Calculations on Mn2Ga2S5 (P-3m1) with r²SCAN+rVV10 yield a mean Bader charge (Mn) of 1.29 e, a mean Bader charge (Ga) of 1.30 e and a mean Bader charge (S) of -1.04 e.
Calculations on Mg11Rh2 (I-43m) with r²SCAN yield a mean Bader charge (Mg) of 1.21 e and a mean Bader charge (Rh) of -6.49 e.
Calculations on monoclinic Pd8AuSb2 (C2/m) with r²SCAN yield a mean Bader charge (Pd) of -0.14 e, a mean Bader charge (Au) of -0.22 e and a mean Bader charge (Sb) of 0.68 e.
With r²SCAN+U+rVV10, we obtain for orthorhombic Cr2O5 (Cmcm) a mean Bader charge (Cr) of 2.14 e and a mean Bader charge (O) of -0.86 e.
Calculations on tetragonal Sr2Pt3GaSn4 (P-4m2) with r²SCAN yield a mean Bader charge (Sr) of 1.43 e, a mean Bader charge (Pt) of -1.38 e, a mean Bader charge (Ga) of -0.09 e and a mean Bader charge (Sn) of 0.34 e.
Calculations on hexagonal ScCuSi (P6_3mc) with r²SCAN yield a mean Bader charge (Sc) of 1.57 e, a mean Bader charge (Cu) of -0.63 e and a mean Bader charge (Si) of -0.94 e.
With r²SCAN, we obtain for monoclinic Zr5Al (Cm) a mean Bader charge (Zr) of 0.22 e and a mean Bader charge (Al) of -1.08 e.
With r²SCAN, we obtain for rhombohedral Sc4Ru2CuZn (R-3m) a mean Bader charge (Sc) of 1.49 e, a mean Bader charge (Ru) of -1.99 e, a mean Bader charge (Cu) of -1.09 e and a mean Bader charge (Zn) of -0.87 e.
Calculations on rhombohedral Sn3TeS8 (R-3m) with r²SCAN+rVV10 yield a mean Bader charge (Sn) of 1.68 e, a mean Bader charge (Te) of 1.27 e and a mean Bader charge (S) of -0.79 e.
With r²SCAN, we obtain for monoclinic LaMoO5 (P2_1/c) a mean Bader charge (La) of 2.27 e, a mean Bader charge (Mo) of 2.75 e and a mean Bader charge (O) of -1.00 e.
With r²SCAN+rVV10, we obtain for CmH2Cl (P-3m1) a mean Bader charge (Cm) of 1.85 e, a mean Bader charge (H) of -0.59 e and a mean Bader charge (Cl) of -0.68 e.
Calculations on monoclinic Ba3Zn4Sn2 (C2/m) with r²SCAN yield a mean Bader charge (Ba) of 1.25 e, a mean Bader charge (Zn) of -0.39 e and a mean Bader charge (Sn) of -1.10 e.
Calculations on Ba7AgGa5Se15 (P31c) with r²SCAN+rVV10 yield a mean Bader charge (Ag) of 0.27 e, a mean Bader charge (Ba) of 1.48 e, a mean Bader charge (Ga) of 1.04 e and a mean Bader charge (Se) of -1.05 e.
Calculations on monoclinic K4MgZnSn2 (C2/m) with r²SCAN yield a mean Bader charge (K) of 0.73 e, a mean Bader charge (Mg) of 1.13 e, a mean Bader charge (Zn) of -0.45 e and a mean Bader charge (Sn) of -1.79 e.
With r²SCAN, we obtain for PdGa2 (Cmce) a mean Bader charge (Pd) of -0.84 e and a mean Bader charge (Ga) of 0.42 e.
Calculations on orthorhombic InGa2 (Cmmm) with r²SCAN yield a mean Bader charge (In) of 0.17 e and a mean Bader charge (Ga) of -0.09 e.
Calculations on Ba3Sc2AmO9 (P-3m1) with r²SCAN yield a mean Bader charge (Ba) of 1.58 e, a mean Bader charge (Sc) of 2.07 e, a mean Bader charge (Am) of 2.48 e and a mean Bader charge (O) of -1.26 e.
With r²SCAN, we obtain for SrMg2In4 (I4/mmm) a mean Bader charge (Sr) of 1.33 e and a mean Bader charge (In) of -0.91 e.
With r²SCAN+rVV10, we obtain for monoclinic Cs3ThPu2Se6 (C2/m) a mean Bader charge (Cs) of 0.77 e, a mean Bader charge (Th) of 2.22 e, a mean Bader charge (Pu) of 1.62 e and a mean Bader charge (Se) of -1.29 e.
With r²SCAN, we obtain for monoclinic Sc2Pt2InAl3 (Cm) a mean Bader charge (Sc) of 1.59 e, a mean Bader charge (Pt) of -3.43 e, a mean Bader charge (In) of -0.27 e and a mean Bader charge (Al) of 1.32 e.
With r²SCAN, we obtain for orthorhombic Cd2PtO4 (Pbam) a mean Bader charge (Cd) of 1.30 e, a mean Bader charge (Pt) of 1.59 e and a mean Bader charge (O) of -1.04 e.
Calculations on monoclinic AgAuSn2Te4 (P2/m) with r²SCAN+rVV10 yield a mean Bader charge (Ag) of 0.19 e, a mean Bader charge (Au) of -0.17 e, a mean Bader charge (Sn) of 0.70 e and a mean Bader charge (Te) of -0.36 e.
Calculations on Sr2Ir4InSn3 (P-4m2) with r²SCAN yield a mean Bader charge (Sr) of 1.44 e, a mean Bader charge (Ir) of -1.23 e, a mean Bader charge (In) of 0.56 e and a mean Bader charge (Sn) of 0.50 e.
Calculations on monoclinic Sr2Cr2O7 (C2/m) with r²SCAN+U yield a mean Bader charge (Sr) of 1.68 e, a mean Bader charge (Cr) of 2.12 e and a mean Bader charge (O) of -1.08 e.
With r²SCAN, we obtain for monoclinic NaAu(IO3)4 (P2_1/c) a mean Bader charge (Na) of 0.90 e, a mean Bader charge (Au) of 1.30 e, a mean Bader charge (I) of 2.69 e and a mean Bader charge (O) of -1.08 e.
With r²SCAN, we obtain for tetragonal Fe4Rh3Pd (P4/mmm) a mean Bader charge (Fe) of 0.67 e, a mean Bader charge (Rh) of -0.67 e and a mean Bader charge (Pd) of -0.65 e.
With r²SCAN, we obtain for monoclinic K2MoO3(SeO3) (P2_1/c) a mean Bader charge (K) of 0.89 e, a mean Bader charge (Mo) of 2.74 e, a mean Bader charge (Se) of 2.03 e and a mean Bader charge (O) of -1.09 e.
With r²SCAN, we obtain for cubic TaNb2W (Fm-3m) a mean Bader charge (Ta) of 0.11 e, a mean Bader charge (Nb) of 0.42 e and a mean Bader charge (W) of -0.94 e.
Calculations on orthorhombic Y2MgGa3 (Fmmm) with r²SCAN yield a mean Bader charge (Y) of 1.46 e, a mean Bader charge (Mg) of 1.35 e and a mean Bader charge (Ga) of -1.42 e.
With r²SCAN, we obtain for monoclinic Mg5Au4Zn2 (C2/m) a mean Bader charge (Mg) of 1.56 e, a mean Bader charge (Au) of -1.87 e and a mean Bader charge (Zn) of -0.16 e.
Calculations on trigonal Sb(SO4)2 (P-3m1) with r²SCAN+rVV10 yield a mean Bader charge (Sb) of 2.79 e, a mean Bader charge (S) of 4.07 e and a mean Bader charge (O) of -1.37 e.
Calculations on tetragonal Pt5ZnP (P4/mmm) with r²SCAN yield a mean Bader charge (Pt) of -0.23 e, a mean Bader charge (Zn) of 0.84 e and a mean Bader charge (P) of 0.33 e.